DFT results

When hexagonal HfZrSnC [P6_3mc, hexagonal] is calculated with DFT-r2SCAN, the electronic DOS at the Fermi energy is 0.39 per eV per atom.
When Ca substituting for Ta (13-fold site) in Ta2Se [P4/nmm] (1 in 16) is calculated with rVV10, the D(E) averaged from about 0.4 eV below to about 0.4 eV above E_F is 0.470 states/eV per atom.
When RbAcZnTe3 [P21/m] is calculated with r²SCAN+rVV10, the number of electrons in occupied 4p states per Rb atom is 6.0, the rubidium 4p band centre (filled states only, valence band top at zero) is -10.78 eV, the number of electrons in occupied 3d states per Zn atom is 10, the zinc 3d band centre (filled states only, valence band top at zero) is -6.74 eV, the number of electrons in occupied 6d states per Ac atom is 1.9 and the number of electrons in occupied 5f states per Ac atom is 0.5.
We ran r²SCAN-L on CuAu-ordered CuInS2 [P-4m2] and found that its computed E_LUMO − E_HOMO is 0.183 eV.
We ran r²SCAN+rVV10 on monoclinic Ca2Ni [C2/m, monoclinic] and found that its plasma energy ħω_p is 2.91 eV, its rms electron group velocity at E_F is 3.98 ×10⁵ m/s, its figure of merit ρ_0λ is 25.5 ×10⁻¹⁶ Ω m², its lowest free-carrier plasma energy is 2.56 eV, its max. plasma freq. is 3.22 eV and its best-axis ρλ is 22.0 ×10⁻¹⁶ Ω m².
We ran r²SCAN+SOC on silver replacing ruthenium in trigonal RuNiCu [P3m1, trigonal] (1 of 9 replaced) (remark: doubtful: it includes the strain energy of another functional's geometry) and found that its ΔE_sub is 0.67 eV.
We ran WC on tetragonal TiTaGe [I4/mmm, tetragonal] and found that its D(E) averaged from about 0.2 eV below to about 0.2 eV above E_F is 0.573 states/eV per atom.
We ran r²SCAN+rVV10 on a (100)-oriented surface of cubic TaCu3Po4 [P-43m, cubic] and found that its surface energy σ is 0.50 J m-2.
We ran DFT-r2SCAN on Ca2Ag3Sn [Fmmm] and found that its number of electrons in occupied 4d states per Ag atom is 9.9, its barycentre of the filled part of the Ag 4d band referenced to the Fermi energy is -4.86 eV, its number of electrons in occupied 5s states per Sn atom is 1.7, its barycentre of the filled part of the Sn 5s band referenced to the Fermi energy is -7.30 eV, its number of electrons in occupied 5p states per Sn atom is 3.8 and its barycentre of the filled part of the Sn 5p band referenced to the Fermi energy is -2.05 eV.
We ran r²SCAN with HSE06 band edges on Nd on Ag's site in AgGa3As2Se2 [P-4m2] (in the growth that favours it most) (remark: further charges may be stable) and found that its E_form at the VBM (q = +2) is 0.76 eV, its E_form at the VBM (q = +1) is 1.66 eV and its E_form at the VBM (q = 0) is 2.60 eV.
We ran DFT-r2SCAN on rhombohedral LaCo3 [R-3m, rhombohedral] and found that its incompressibility is 90 GPa.
We ran DFT-r2SCAN on monoclinic Na2LiPt2O6 [C2/m, monoclinic] and found that its cell volume per atom is 11.7 Å³ per atom.